Computed values

1. ScI₃Cl₆ in R-3, rhombohedral: r2SCAN+rVV10 magnetic moment 0.00 μB/atom
2. NbI₂ in F-43m, cubic: r²SCAN formation energy -0.48 eV/atom
3. BiSbSeTe₂ in R3m, rhombohedral, sheet, 2 layers thick: DFT-LDA cleavage energy 0.37 J/m2
4. TiTa₂C₃ in I4/mmm, tetragonal: r²SCAN density of states within about 0.2 eV of the Fermi level 0.302 states/eV per atom, Drude plasma energy (mean over directions) 6.765 eV, Drude plasma energy (in the basal plane) 6.848 eV, Drude plasma energy (along c) 6.596 eV, resistivity times mean free path, ρλ (mean over directions) 8.738 10⁻¹⁶ Ω m², resistivity times mean free path, ρλ (in the basal plane) 8.790 10⁻¹⁶ Ω m²